Calculations on monoclinic LiLuO2 (space group #15) with r2SCAN meta-GGA yield a volumetric mass density of 7.53 g cm⁻³, an energy above the convex hull of competing phases of 36 meV atom⁻¹ and an E_coh of 6.04 eV per atom.

With r2SCAN meta-GGA, we obtain for tetragonal Ir5Ga4Sn(001) surface (space group #123) (another termination) a surface energy per unit area of 1.3 J/m2.